First-principles data

Mn3OF5 (space group P1)
functional: r2SCAN+U shifted to the HSE06 gap
theoretical absorption onset energy minus bandgap: 0.06 eV
direct optical absorption onset E_onset at 10 μm⁻¹: 1.97 eV
ideal PCE at 0.5 μm absorber thickness (direct transitions only): 26.4 %

Cs3CeEr3Se8 (space group R-3m)
functional: r2SCAN+rVV10 shifted to the HSE06 gap
remark: 4f levels left out
theoretical absorption onset energy minus bandgap: 0.37 eV
direct optical absorption onset E_onset at 10 μm⁻¹: 2.54 eV
direct absorption coefficient at 589 nm: 0.24 per μm
ideal PCE at 0.5 μm absorber thickness (direct transitions only): 15.4 %

Tl2PuGeSe4 (space group P2/m)
functional: r2SCAN+rVV10 shifted to the HSE06 gap
theoretical absorption onset energy minus bandgap: 0.16 eV
direct optical absorption onset E_onset at 10 μm⁻¹: 0.90 eV
direct absorption coefficient at 589 nm: 15 per μm
ideal PCE at 0.5 μm absorber thickness (direct transitions only): 4.7 %

La2NpO6 (space group C2/m)
functional: r2SCAN shifted to the HSE06 gap
theoretical absorption onset energy minus bandgap: 0.30 eV
direct absorption coefficient at 589 nm: 0.00 per μm
ideal PCE at 0.5 μm absorber thickness (direct transitions only): 11.7 %

Na2Hg(HF2)F4 (space group Pnnm)
functional: r2SCAN shifted to the HSE06 gap
theoretical absorption onset energy minus bandgap: 1.19 eV
direct optical absorption onset E_onset at 10 μm⁻¹: 3.75 eV
direct absorption coefficient at 589 nm: 0.00 per μm
ideal PCE at 0.5 μm absorber thickness (direct transitions only): 1.0 %

In2Se5 (space group C2/m)
functional: r2SCAN+rVV10 shifted to the HSE06 gap
theoretical absorption onset energy minus bandgap: 0.38 eV
direct optical absorption onset E_onset at 10 μm⁻¹: 2.32 eV
direct absorption coefficient at 589 nm: 2.2 per μm
ideal PCE at 0.5 μm absorber thickness (direct transitions only): 19.3 %

Na2FeSnS4 (space group I-4)
functional: r2SCAN+rVV10 shifted to the HSE06 gap
theoretical absorption onset energy minus bandgap: 0.13 eV
direct optical absorption onset E_onset at 10 μm⁻¹: 2.58 eV
direct absorption coefficient at 589 nm: 0.00 per μm
ideal PCE at 0.5 μm absorber thickness (direct transitions only): 10.7 %

monoclinic germanium monoarsenide (space group C2/m)
functional: r2SCAN+rVV10 shifted to the HSE06 gap
theoretical absorption onset energy minus bandgap: 0.36 eV
direct optical absorption onset E_onset at 10 μm⁻¹: 2.07 eV
direct absorption coefficient at 589 nm: 10 per μm
ideal PCE at 0.5 μm absorber thickness (direct transitions only): 24.7 %

Ti2VO5(OH) (space group P21/c)
functional: r2SCAN+U shifted to the HSE06 gap
theoretical absorption onset energy minus bandgap: 0.20 eV
direct optical absorption onset E_onset at 10 μm⁻¹: 2.92 eV
direct absorption coefficient at 589 nm: 0.00 per μm
ideal PCE at 0.5 μm absorber thickness (direct transitions only): 10.0 %

Rb2CeNpS4 (space group P2/m)
functional: r2SCAN+rVV10 shifted to the HSE06 gap
theoretical absorption onset energy minus bandgap: 0.43 eV
direct optical absorption onset E_onset at 10 μm⁻¹: 2.78 eV
direct absorption coefficient at 589 nm: 0.00 per μm
ideal PCE at 0.5 μm absorber thickness (direct transitions only): 13.7 %

FeSc2TiO6 (space group P1)
functional: r2SCAN+U shifted to the HSE06 gap
theoretical absorption onset energy minus bandgap: 0.01 eV
direct optical absorption onset E_onset at 10 μm⁻¹: 3.92 eV
direct absorption coefficient at 589 nm: 0.00 per μm
ideal PCE at 0.5 μm absorber thickness (direct transitions only): 8.0 %

Sr2Cu2CoO2S2 (space group I4/mmm)
functional: r2SCAN shifted to the HSE06 gap
theoretical absorption onset energy minus bandgap: 0.09 eV
direct optical absorption onset E_onset at 10 μm⁻¹: 3.49 eV
direct absorption coefficient at 589 nm: 0.00 per μm
ideal PCE at 0.5 μm absorber thickness (direct transitions only): 8.3 %

Fr2Cd2S3 (space group C2/m)
functional: r2SCAN+rVV10 shifted to the HSE06 gap
theoretical absorption onset energy minus bandgap: 0.17 eV
direct optical absorption onset E_onset at 10 μm⁻¹: 3.53 eV
direct absorption coefficient at 589 nm: 0.00 per μm
ideal PCE at 0.5 μm absorber thickness (direct transitions only): 13.7 %

Mg2Al2Te5 (space group P-3m1)
functional: r2SCAN+rVV10 shifted to the HSE06 gap
theoretical absorption onset energy minus bandgap: 0.83 eV
direct optical absorption onset E_onset at 10 μm⁻¹: 3.02 eV
direct absorption coefficient at 589 nm: 0.82 per μm
ideal PCE at 0.5 μm absorber thickness (direct transitions only): 15.8 %

sternbergite (AgFe2S3) (space group Cmce)
functional: r2SCAN shifted to the HSE06 gap
theoretical absorption onset energy minus bandgap: 0.15 eV
direct optical absorption onset E_onset at 10 μm⁻¹: 2.55 eV
direct absorption coefficient at 589 nm: 0.00 per μm
ideal PCE at 0.5 μm absorber thickness (direct transitions only): 14.4 %

KIrIO6 (space group P312)
functional: r2SCAN shifted to the HSE06 gap
theoretical absorption onset energy minus bandgap: 0.01 eV
direct optical absorption onset E_onset at 10 μm⁻¹: 1.85 eV
ideal PCE at 0.5 μm absorber thickness (direct transitions only): 26.9 %

AlNb4Te8 (space group R3m)
functional: r2SCAN+rVV10 shifted to the HSE06 gap
theoretical absorption onset energy minus bandgap: 0.21 eV
direct optical absorption onset E_onset at 10 μm⁻¹: 1.02 eV
direct absorption coefficient at 589 nm: 20 per μm
ideal PCE at 0.5 μm absorber thickness (direct transitions only): 21.0 %

NaRu(PO4)2 (space group R-3)
functional: r2SCAN shifted to the HSE06 gap
theoretical absorption onset energy minus bandgap: 0.07 eV
direct optical absorption onset E_onset at 10 μm⁻¹: 2.43 eV
direct absorption coefficient at 589 nm: 0.55 per μm
ideal PCE at 0.5 μm absorber thickness (direct transitions only): 19.4 %

Li3Tl3PtO8 (space group R-3m)
functional: r2SCAN shifted to the HSE06 gap
theoretical absorption onset energy minus bandgap: 0.22 eV
direct optical absorption onset E_onset at 10 μm⁻¹: 3.35 eV
direct absorption coefficient at 589 nm: 0.17 per μm
ideal PCE at 0.5 μm absorber thickness (direct transitions only): 15.8 %

roquesite (copper indium disulfide)
functional: r2SCAN shifted to the HSE06 gap
theoretical absorption onset energy minus bandgap: 0.02 eV
direct optical absorption onset E_onset at 10 μm⁻¹: 2.40 eV
direct absorption coefficient at 589 nm: 8.1 per μm
ideal PCE at 0.5 μm absorber thickness (direct transitions only): 32.5 %

RbAcMo2O7 (space group P4/mmm)
functional: r2SCAN+U shifted to the HSE06 gap
theoretical absorption onset energy minus bandgap: 0.54 eV
direct optical absorption onset E_onset at 10 μm⁻¹: 3.21 eV
direct absorption coefficient at 589 nm: 0.46 per μm
ideal PCE at 0.5 μm absorber thickness (direct transitions only): 11.2 %

Ba2TiVO6 (space group I4/mmm)
functional: r2SCAN+U shifted to the HSE06 gap
theoretical absorption onset energy minus bandgap: 1.17 eV
direct optical absorption onset E_onset at 10 μm⁻¹: 3.83 eV
direct absorption coefficient at 589 nm: 0.00 per μm
ideal PCE at 0.5 μm absorber thickness (direct transitions only): 2.5 %

yttrium diselenide (space group P21/c)
functional: r2SCAN shifted to the HSE06 gap
theoretical absorption onset energy minus bandgap: 1.14 eV
direct optical absorption onset E_onset at 10 μm⁻¹: 1.73 eV
ideal PCE at 0.5 μm absorber thickness (direct transitions only): 5.5 %

BaYFe4O7 (space group C2)
functional: r2SCAN+U shifted to the HSE06 gap
theoretical absorption onset energy minus bandgap: 0.03 eV
direct optical absorption onset E_onset at 10 μm⁻¹: 2.13 eV
ideal PCE at 0.5 μm absorber thickness (direct transitions only): 18.6 %

SrYAgS3 (space group Pnma)
functional: r2SCAN shifted to the HSE06 gap
theoretical absorption onset energy minus bandgap: 0.36 eV
direct optical absorption onset E_onset at 10 μm⁻¹: 3.93 eV
direct absorption coefficient at 589 nm: 0.00 per μm
ideal PCE at 0.5 μm absorber thickness (direct transitions only): 3.9 %

BaSmCuTeSe2 (space group Cmcm)
functional: r2SCAN+rVV10 shifted to the HSE06 gap
remark: 4f levels left out
theoretical absorption onset energy minus bandgap: 0.81 eV
direct optical absorption onset E_onset at 10 μm⁻¹: 3.25 eV
direct absorption coefficient at 589 nm: 0.46 per μm
ideal PCE at 0.5 μm absorber thickness (direct transitions only): 13.1 %

Na2CeAcTe4 (space group P2/m)
functional: r2SCAN+rVV10 shifted to the HSE06 gap
theoretical absorption onset energy minus bandgap: 0.88 eV
direct optical absorption onset E_onset at 10 μm⁻¹: 3.68 eV
direct absorption coefficient at 589 nm: 0.00 per μm
ideal PCE at 0.5 μm absorber thickness (direct transitions only): 5.9 %

Hf2Pt2GaSb (space group I-42d)
functional: r2SCAN shifted to the HSE06 gap
theoretical absorption onset energy minus bandgap: 0.47 eV
direct optical absorption onset E_onset at 10 μm⁻¹: 2.17 eV
direct absorption coefficient at 589 nm: 5.9 per μm
ideal PCE at 0.5 μm absorber thickness (direct transitions only): 19.0 %

RuOsTe4 (space group P2/m)
functional: r2SCAN shifted to the HSE06 gap
theoretical absorption onset energy minus bandgap: 0.70 eV
direct optical absorption onset E_onset at 10 μm⁻¹: 1.86 eV
direct absorption coefficient at 589 nm: 19 per μm
ideal PCE at 0.5 μm absorber thickness (direct transitions only): 15.3 %

Sr2AuRhO6 (space group C2/m)
functional: r2SCAN shifted to the HSE06 gap
theoretical absorption onset energy minus bandgap: 0.11 eV
direct optical absorption onset E_onset at 10 μm⁻¹: 2.72 eV
direct absorption coefficient at 589 nm: 3.8 per μm
ideal PCE at 0.5 μm absorber thickness (direct transitions only): 25.7 %

Tl2ZnGeTe4 (space group I-42m)
functional: r2SCAN shifted to the HSE06 gap with spin–orbit coupling
theoretical absorption onset energy minus bandgap: 0.39 eV
direct optical absorption onset E_onset at 10 μm⁻¹: 1.51 eV
direct absorption coefficient at 589 nm: 27 per μm
ideal PCE at 0.5 μm absorber thickness (direct transitions only): 14.7 %

mercury(II) sulfide (space group Fddd)
functional: r2SCAN+rVV10 shifted to the HSE06 gap
theoretical absorption onset energy minus bandgap: 0.03 eV
direct optical absorption onset E_onset at 10 μm⁻¹: 3.07 eV
direct absorption coefficient at 589 nm: 3.2 per μm
ideal PCE at 0.5 μm absorber thickness (direct transitions only): 30.1 %